DFT results

ordered W0.5Mo0.5Se2 in Pmma, nanosheet, 4-layer stack by optB88-vdW → cleaving energy 0.43 J/m^2
BiSbTe3 in C2/m, sheet, 2 layers by PET-OMat-S+D3(BJ) (machine-learned potential) → cleaving energy 0.39 J/m^2
tungsten ditelluride (WTe2) in R3m, nanosheet, 1 layer thick by rVV10 → cleaving energy 0.44 J/m^2
WSSe in P-3m1, nanosheet, 2-layer stack by PET-OMat-S (machine-learned potential) (remark: doubtful: it includes the strain energy of another functional's geometry) → cleaving energy -0.17 J/m^2
3R-molybdenum disulfide in R3m, nanosheet, 2-layer stack by PET-OMat-S+D3(BJ) (machine-learned potential) → cleaving energy 0.50 J/m^2
silicon ditelluride (SiTe2) in P-3m1, nanosheet, 3-layer stack by PBE+D3(BJ) → cleaving energy 0.46 J/m^2
WSTe in R3m, nanosheet, 4-layer stack by PET-MAD-S 1.6+D3(BJ) (machine-learned potential) → cleaving energy 0.51 J/m^2
MoReS4 in Cm, sheet, 2 layers by PBE+D3(BJ) → cleaving energy 0.59 J/m^2